Simulation summary

Ba₃Al₂SnSi (011) surface (Imm2), terminated by Ba over Si and, on the other side, terminated by Ba over Ba and Sn by r2SCAN meta-GGA → γ_avg 0.76 J/m2, azimuthally averaged mean surface stress (tensile > 0) 0.6 N/m
AgCuZnSiTe₄ (101) surface (I4̄), terminated by half a layer of Zn over Te by r2SCAN+rVV10 → γ_avg 0.46 J/m2, azimuthally averaged mean surface stress (tensile > 0) 0.0 N/m
Cu₂HgSnTe₃S (110) surface (Cm), terminated by half a layer of Hg over Te by r2SCAN+rVV10 → γ_avg 0.46 J/m2, azimuthally averaged mean surface stress (tensile > 0) 0.2 N/m
Mg₅Pt₄Au (100) surface (P4/mmm), terminated by 2 Mg (out of 5 Mg) over Pt₃Au (out of Pt₄Au) and 5 Mg and, on the other side, terminated by Pt (out of Pt₄Au) over 3 Mg (out of 5 Mg) and Pt₄Au by r2SCAN meta-GGA → γ_avg 1.70 J/m2, azimuthally averaged mean surface stress (tensile > 0) 1.5 N/m
Sr3Hg2 (P4/mbm), (100) surface, ending in Sr over Hg and, on the other side, ending in Hg over Sr by r2SCAN meta-GGA → γ_avg 0.51 J/m2, azimuthally averaged mean surface stress (tensile > 0) 0.5 N/m
Y₄PtS₂ (001) surface (Cmcm), terminated by S over Y and S and, on the other side, terminated by Y over YPt by r2SCAN meta-GGA → γ_avg 1.11 J/m2, azimuthally averaged mean surface stress (tensile > 0) 0.0 N/m